First-principles data

* tetragonal ZnSe [P4₂/mnm]: HSE06 hybrid DFT unit cell volume 194.6 Å³, number of formula units Z 4
* monoclinic Rb₂Ge₂Se₅ [P2₁/c]: vdW-DF-C09 unit-cell volume (Z = 8) 2399 Å³
* rock-salt KBr: DFT (PBEsol) cell volume V (8 atoms) 281.8 Å³
* tetragonal IrRu₂Ti₃ [P4/mmm]: r2SCAN meta-GGA unit-cell volume 87.28 Å³, number of atoms in the cell 6, volume per atom 14.55 Å³
* monoclinic K₃CoC₆N₆: r2SCAN meta-GGA volume of the unit cell (32 atoms) 574.4 Å³, volume per atom 17.95 Å³
* Li3Pt [Fm-3m]: PET-MAD-S 1.6 (machine-learned potential) volume of the unit cell 218.9 Å³, number of atoms in the cell 16
* trigonal PbMg₂N [P3̄m1]: r2SCAN meta-GGA cell volume V 142.6 Å³, number of formula units Z 2, volume per atom 17.83 Å³
* orthorhombic Cu₅Ag [Cmmm]: EAM (force field) unit-cell volume (Z = 2) 153.6 Å³, volume per atom 12.80 Å³